{"formula": "cubic gadolinium niobium carbide GdNb₁₅C₁₆", "sg": "Im3̄m", "xc": "DFT (r2SCAN)", "unit cell volume [Å³]": 736.6, "number of atoms in the cell": 64, "volume per atom [Å³]": 11.51}
{"formula": "monoclinic AuAsSe", "sg": "P2₁/c", "xc": "r2SCAN+rVV10", "conventional cell volume [Å³]": 280.7, "number of formula units Z": 4, "volume per atom [Å³]": 23.39}
{"formula": "monoclinic niobium vanadium oxide NbVO₅", "sg": "P2₁/m", "xc": "PET-OMAD-S+D3(BJ) (machine-learned potential)", "unit cell volume [Å³]": 161.0, "number of formula units Z": 2}
{"formula": "rhombohedral lithium copper bromide Li₄CuBr₅", "sg": "R3m", "xc": "DFT-PBEsol", "cell volume (hexagonal axes) [Å³]": 712.4, "number of atoms in the cell": 30}
{"formula": "triclinic Au₂InAsSe₄", "sg": "P1", "xc": "DFT-PBEsol", "unit-cell volume [Å³]": 209.6, "number of atoms in the cell": 8}
{"formula": "trigonal BeNa₂GeP₂", "sg": "P3m1", "xc": "hybrid DFT (HSE06)", "unit cell volume (Z = 1) [Å³]": 117.4}
{"formula": "CaIn2Zn2", "sg": "Fmmm", "xc": "DFT-PBEsol", "cell volume V [Å³]": 437.2, "number of formula units Z": 4}
{"formula": "orthorhombic sodium hafnium fluoride NaHfF₅", "sg": "Cmcm", "xc": "DFT (r2SCAN)", "conventional cell volume [Å³]": 401.8, "number of atoms in the cell": 28}
{"formula": "orthorhombic Ta-Mo compound TaMo₄", "sg": "Fmmm", "xc": "DFT (LDA)", "unit-cell volume [Å³]": 310.1, "number of formula units Z": 4, "volume per atom [Å³]": 15.51}
{"formula": "CsCdBr3", "sg": "Pnma", "xc": "HSEsol", "unit cell volume (20 atoms) [Å³]": 665.6}
{"formula": "HfW4S10", "sg": "C2/m", "xc": "r2SCAN+rVV10", "unit cell volume [Å³]": 575.5, "number of formula units Z": 2}
{"formula": "tetragonal Bi₂LaO₄Cl", "sg": "P4/mmm", "xc": "DFT (r2SCAN)", "cell volume (8 atoms) [Å³]": 143.1}
{"formula": "Hf2Pd4Pt9", "sg": "P63/mcm", "xc": "DFT (r2SCAN)", "volume of the unit cell (Z = 2) [Å³]": 468.6, "volume per atom [Å³]": 15.62}
{"formula": "PbZn(BO3)Br", "sg": "P3", "xc": "DFT (r2SCAN)", "unit cell volume [Å³]": 137.7, "number of atoms in the cell": 7}
{"formula": "monoclinic zinc indium tin nitride ZnIn₃SnN₅", "sg": "Cm", "xc": "DFT (r2SCAN)", "unit cell volume [Å³]": 295.8, "number of formula units Z": 2}
{"formula": "Sr2TiZrO6", "sg": "P4/mmm", "xc": "DFT-PBE", "unit cell volume [Å³]": 134.6, "number of atoms in the cell": 10}
{"formula": "BaZnC2O6", "sg": "R-3m", "xc": "PBEsol+D3(BJ)", "cell volume (hexagonal axes) [Å³]": 356.9, "number of atoms in the cell": 30, "volume per atom [Å³]": 11.90}
{"formula": "trigonal ordered AgGaS₁.₅Te₀.₅", "sg": "P3m1", "xc": "HSE06+D3(BJ)", "unit cell volume [Å³]": 177.6, "number of atoms in the cell": 8}
{"formula": "monoclinic titanium platinum selenide TiPtSe₄", "sg": "P2/m", "xc": "PBE+D3(BJ)", "volume of the unit cell (6 atoms) [Å³]": 124.3}
{"formula": "rhombohedral GaCd₄SbTe₄", "sg": "R3m", "xc": "r2SCAN+D3", "unit-cell volume (hexagonal axes, Z = 3) [Å³]": 999.0, "volume per atom [Å³]": 33.30}
{"formula": "hexagonal Ba-Pt-Bi compound BaPtBi", "sg": "P6₃/mmc", "xc": "DFT (r2SCAN)", "cell volume [Å³]": 189.5, "number of formula units Z": 2, "volume per atom [Å³]": 31.58}
{"formula": "tetragonal antimony", "sg": "P4/mmm", "xc": "DFT (r2SCAN)", "cell volume V (1 atom) [Å³]": 29.41}
{"formula": "La2Fe2O3S2", "sg": "I4/mmm", "xc": "mBEEF", "unit cell volume [Å³]": 294.5, "number of atoms in the cell": 18}
{"formula": "trigonal strontium tantalum oxide Sr₄Ta₂O₉", "sg": "P3̄c1", "xc": "r2SCAN+rVV10", "volume of the unit cell [Å³]": 452.7, "number of formula units Z": 2}